Crystal & Space group & Theory & Result \\
\hline
WSSe & #6 & PET-OMAD-S+D3(BJ) (machine-learned potential) & unit cell volume 106.0 Å³; number of formula units Z 2; volume per atom 17.67 Å³ \\
Ga$_4$YN$_5$ & #12 & r2SCAN & cell volume (Z = 2) 211.3 Å³ \\
Ni$_2$Pd$_3$CoSi$_3$ & #156 & MACE-MPA-0 (machine-learned potential) & cell volume 132.9 Å³; number of formula units Z 1 \\
Sn$_2$In$_3$Pd$_4$Sb & #156 & vdW-DF-C09 & unit cell volume (Z = 1) 214.3 Å³ \\
In2AlNAs2 & I-4m2 & MS1 & conventional cell volume (12 atoms) 264.5 Å³ \\
PdCoSi$_2$ & #4 & r2SCAN & volume of the unit cell 97.95 Å³; number of formula units Z 2 \\
Sr$_3$IrC$_3$N$_3$ & #176 & r2SCAN & unit-cell volume (Z = 2) 370.2 Å³; volume per atom 18.51 Å³ \\
TiWCN & #160 & PBEsol & conventional cell volume (hexagonal axes, Z = 3) 118.5 Å³ \\
TaSi$_3$C$_4$ & #38 & PBEsol & cell volume 181.6 Å³; number of atoms in the cell 16 \\
CsCl-type YSb & Pm-3m & r2SCAN & unit cell volume 54.94 Å³; number of atoms in the cell 2 \\
PdSr$_2$ & #140 & PBEsol & volume of the conventional unit cell 383.6 Å³; number of atoms in the cell 12 \\
Hf$_2$CAs & #194 & r2SCAN & unit cell volume 126.7 Å³; number of atoms in the cell 8 \\
KHg2InSe4 & I222 & r2SCAN & unit cell volume (Z = 2) 503.4 Å³ \\
Co3NiPd4 & R-3m & PBEsol & cell volume (hexagonal axes, Z = 3) 305.6 Å³ \\
AgRuMo$_6$ & #200 & r2SCAN+D3(BJ)-ATM & unit cell volume (8 atoms) 123.5 Å³ \\
SnGeTe$_2$ & #8 & LDA & volume of the conventional unit cell 223.2 Å³; number of formula units Z 2; volume per atom 27.90 Å³ \\
LiSbO$_3$ (lithium antimonate) & #148 & r2SCAN & unit-cell volume (hexagonal axes) 337.5 Å³; number of atoms in the cell 30; volume per atom 11.25 Å³ \\
ordered Ga$_{0.5}$Al$_{0.5}$P & #156 & PET-OMat-S (machine-learned potential) & volume of the unit cell 167.1 Å³; number of atoms in the cell 8 \\
LaSc2Mg & Immm & r2SCAN & unit cell volume (Z = 2) 220.7 Å³ \\
CoMnS$_2$ & #115 & r2SCAN+rVV10 & cell volume 63.98 Å³; number of formula units Z 1; volume per atom 15.99 Å³ \\
low-cristobalite gallium phosphate & - & PBEsol & volume of the conventional unit cell (Z = 4) 342.4 Å³ \\
rocksalt scandium arsenide & #225 & PBEsol & unit cell volume (Z = 4) 158.6 Å³ \\
Al$_2$WHf$_3$C$_2$ & #156 & PBEsol & unit-cell volume 122.3 Å³; number of formula units Z 1; volume per atom 15.29 Å³ \\
Ni$_3$CoH$_8$ & #221 & r2SCAN & unit cell volume 64.44 Å³; number of formula units Z 1; volume per atom 5.370 Å³ \\
Mn$_6$Mo$_3$CrV$_2$ & #107 & SevenNet-l3i5 (machine-learned potential) & volume of the conventional unit cell (24 atoms) 295.9 Å³; volume per atom 12.33 Å³ \\
SnMgAg$_2$S$_4$ & #10 & r2SCAN+rVV10 & cell volume (8 atoms) 151.9 Å³ \\
In$_2$CsSbAs & #59 & r2SCAN+rVV10 & volume of the conventional unit cell 337.9 Å³; number of formula units Z 2 \\
Zn$_2$HgMgS$_4$ & #82 & r2SCAN & volume of the conventional unit cell 347.8 Å³; number of formula units Z 2 \\
SrPo & Fm-3m & r2SCAN+SOC & conventional cell volume 322.7 Å³; number of formula units Z 4 \\
Zr5RuAl4 & P4/mmm & r2SCAN & unit-cell volume (10 atoms) 190.0 Å³ \\
K$_2$H$_6$GeO$_6$ & #148 & r2SCAN & cell volume V (hexagonal axes, 45 atoms) 436.2 Å³; volume per atom 9.692 Å³ \\
La2Pd & R-3m & SOGGA & conventional cell volume (hexagonal axes, Z = 3) 260.7 Å³ \\